Calculated properties

| Compound | Symmetry | Case | Theory | Result |
|---|---|---|---|---|
| monoclinic YCuSe$_{2}$ | #10 | Cu$_{i}$, at the chemical potential limit most favorable to the defect | r2SCAN with HSE06 band edges | defect formation enthalpy with the Fermi energy at midgap 0.50 eV |
| rhombohedral Hf$_{3}$Pd$_{2}$Zn$_{7}$ | #166 | - | r2SCAN | D(E$_{F}$) with spin-orbit interaction 0.54 per eV per atom |